First-principles data

We ran PBEsol+DMFT on a (010) film of IrNiO₄ (about 12 Å thick ({110} on the underlying tetragonal axes), with N for the outermost O) and found that its largest persistent d-electron local moment in the paramagnet is 1.357 Bohr magnetons and its max. d-shell μ_inst is 1.624 Bohr magnetons.

When tetragonal V₃WRu₂ (P4/mmm) is calculated with r2SCAN, the colour parameter L* is 82, the colour parameter a* is 0.00, the CIELAB b* (+ yellow, − blue) is -1 and the CIE 1976 a,b chroma is 1.

We ran r²SCAN+rVV10 with HSE06 band edges on palmierite-type Ba₃V₂O₈(0001)/rhombohedral Al₂O₃(0001) and found that its hole barrier from the film into the substrate is 0.02 eV and its electron barrier from the substrate into the film is -2.84 eV.

When tetragonal Pt₂Si(101) on a cubic BaF₂(110) substrate, fit 2 is calculated with r²SCAN+rVV10 (remark: this method failed a lab check: work of separation), the ideal work of separation is 0.456 J m-2.

When α-BaZn₂As₂ (Pnma) is calculated with revTPSS, the formation energy per atom is -0.69 eV/atom.

When rhombohedral Ca₄Zn₃Al (R3̄m) is calculated with r2SCAN, the ε′(633 nm) is -1.4 and the ε2 at 633 nm is 11.

When cubic CrIr₃ (Pm3̄m) (+1.5% uniaxial strain along [111], other dimensions held) is calculated with TPSS, the D(E) averaged from about 0.2 eV below to about 0.2 eV above EF is 0.722 states/eV per atom, the average electron speed at the Fermi level is 5.665 10⁵ m/s, the spin polarisation in the vicinity of the Fermi level is 42.26 %, the largest on-site spin moment is 1.882 Bohr magnetons, the energy difference ΔE with respect to the unstrained lattice is 6.435 meV per atom and the uniaxial stress (tension positive) is 9.903 GPa.

When Li4O (I41/amd) is calculated with r2SCAN, the calculated minimum vertical gap between the valence and conduction bands is 0.58 eV.

We ran DD-RSH-CAM on rhombohedral Sc₂O₃ (R3̄c) and found that its calculated band gap Eg is 7.48 eV. In experiments on Sc2O3 (cubic, Ia-3), the band gap is 6.0 eV.

We ran r2SCAN on tetragonal LaGaSi (I4₁md) and found that its frequency of the lowest Γ-point optical mode (negative values denote imaginary frequencies) is 60.98 cm⁻¹.

We ran OFR2 on In2GaAlP3Bi (Cm) (remark: doubtful: the gap is so narrow that the bands may be crossed or inverted) and found that its calculated lowest direct bandgap is 0.035 eV.

We ran r²SCAN shifted to the HSE06 gap on monoclinic Fr₃BiF₇ (Cm) and found that its direct optical absorption coefficient α at λ = 589 nm is 0.00 per μm.

When hexagonal CuGa₂SiO₆ (P6̄m2) is calculated with r²SCAN+D3(BJ), the volume per atom is 10.4 Å³ per atom.

When orthorhombic Pd₄AgAu (Cmmm) is calculated with r2SCAN, the bulk elastic modulus is 163 GPa.

We ran r2SCAN on orthorhombic Ti₃CoC (Cmcm) and found that its relative change in magnetic moment per unit volumetric strain, (dM/M)/(dV/V) is 5.47 and its B is 169 GPa.

We ran r²SCAN shifted to the HSE06 gap on orthorhombic Rb₂C₂ (Pnma) and found that its n∞ is 1.66, its high-frequency dielectric constant is 2.76, its index of refraction at 589 nm is 1.69, its long-wavelength birefringence is 0.133, its Δn at 589 nm is 0.150 and its νd is 29.

When orthorhombic Mg₂GaBiN₄ (Pmc2₁) is calculated with PBEsol, the volume per atom is 13.5 Å³ per atom.

When Ba2MnO3F (P4/nmm) is calculated with r²SCAN+U (remark: without LO-TO splitting), the highest Γ-point phonon frequency is 502 cm⁻¹.

We ran r²SCAN + spin-orbit coupling on orthorhombic Zn₂(TeO₃)Cl₂ (Pccn) and found that its valence-band spin-splitting energy is 0.00 meV, its valence-band spin-splitting coefficient α is 0.00 eV Å, its conduction-band spin splitting is 0.00 meV and its k-linear conduction-band spin-splitting coefficient is 0.00 eV Å.

We ran r²SCAN+U on trigonal CaCrNpO₆ (P3̄1c) and found that its Cr–O nearest-neighbor distance is 1.98 Å, its Np–O nearest-neighbor distance is 2.02 Å and its Ca–O nearest-neighbor distance is 2.38 Å.

We ran HSE06 on tetragonal La₂RhZnC (P4/mmm) and found that its bulk elastic modulus is 90 GPa.

We ran MACE-MPA-0+D3(BJ) (machine-learned potential) on rhombohedral CdLa₂MnO₆ (R3̄) (remark: without LO-TO splitting) and found that its highest Γ-point phonon frequency is 604 cm⁻¹.

When an O self-interstitial (Oᵢ) in triclinic In(SeO₃)(OH) (P1̄) (in the growth that favours it most) is calculated with r²SCAN with HSE06 band edges (remark: further charges may be stable), the defect formation energy at mid-gap is 0.98 eV.

When tetragonal ZrAuGa₂ (P4/mmm) (at 1.5 GPa) is calculated with SG4, the D(E) averaged from about 0.2 eV below to about 0.2 eV above EF is 0.359 states/eV per atom and the average electron speed at the Fermi level is 6.507 10⁵ m/s.